DFT results

1. FeAl2Te (P4/nmm): r²SCAN conventional cell volume 159.7 Å³, number of formula units Z 2
2. Hf-Co-Rh-Zn compound Hf₈CoRhZn₂ (No. 139): GAM conventional cell volume (Z = 2) 464.3 Å³
3. Sr2La6LiMg3 (I4mm): PET-OMat-S (machine-learned potential) conventional cell volume (Z = 2) 858.7 Å³, volume per atom 35.78 Å³
4. Ti2Ir2ZnSn2 (I-42d): r²SCAN conventional cell volume (Z = 4) 486.4 Å³, volume per atom 17.37 Å³
5. YAlN2 (P4/mmm): r²SCAN conventional cell volume (Z = 1) 48.33 Å³
6. Ba2BeCl6 (Fm-3m): r2SCAN+rVV10 conventional cell volume 835.9 Å³, number of atoms in the cell 36
7. BaPtSb2 (P2/m): r²SCAN conventional cell volume (Z = 1) 118.8 Å³
8. Pd-Ag-Ga compound Pd₄AgGa (No. 65): r2SCAN+rVV10 conventional cell volume 178.7 Å³, number of atoms in the cell 12